First-principles data

Mg2CdZn3S6 (space group P3m1) | GGA-PBEsol | volume 21.2 Å³/atom
film of Ag(111) on N-terminated Ta2N(0001) | r2SCAN+rVV10 | work of separation 1.33 J/m² | work of adhesion (at most twice the metal's surface energy) 1.33 J/m² | contact angle 86 degrees | spacing 1.99 Å
ThBi (space group R-3m), -1% [0001] uniaxial strain | GGA-PBEsol | lowest optical phonon at the zone centre (negative if imaginary) 52.75 cm⁻¹
Ca3CoAl4O10 (space group Pca21) | r2SCAN+U | field gradient Vzz (Co) -3.05 ×10²¹ V/m² | field gradient's asymmetry (Co) 0.41 | quadrupole coupling size (Co) 31.0 MHz | highest NQR line (Co) 6.52 MHz
Pd12In3Sb (space group P4/mmm) | optPBE-vdW | density of states within about 0.4 eV of the Fermi level 0.638 states/eV per atom
CaAg2Sn (space group Pmmn) | GGA-PBEsol | volume 21.2 Å³/atom
MnAlF5 (space group C2/c) | r2SCAN+U | electrons per atom (filled shells, Mn 3d) 5.1 | band centre from the valence band top (filled shells, Mn 3d) -1.60 eV | electrons per atom (filled shells, Al 3p) 0.5 | band centre from the valence band top (filled shells, Al 3p) -5.79 eV | electrons per atom (filled shells, F 2p) 5.7 | band centre from the valence band top (filled shells, F 2p) -4.36 eV
Na3Ag3NiF8 (space group R-3m) | r2SCAN+U | magnetic moment 0.13 μB/atom